At the Eliashberg theory (on r2SCAN's linear response, with PBEsol's spin-orbit correction) level, WB in Cmcm (spin-orbit: if heavy) shows a superconducting transition temperature from isotropic Eliashberg theory of 10.0 K, an anisotropic Eliashberg T_c (r2SCAN, with any spin-orbit correction) of 10.4 K, a λ_ep of 0.94, a r2SCAN logarithmically averaged phonon energy ħω_log, with the spin-orbit coupling correction if any of 17.4 meV, a r2SCAN electronic specific heat coefficient γ, including any spin-orbit correction of 3.59 mJ/(mol K²) and a London penetration depth λ_L in the clean limit of 48 nm. As measured, WB (I41/amd) has a superconducting temperature of 4.3 K and a Sommerfeld coefficient of 2.12 mJ/(mol K²).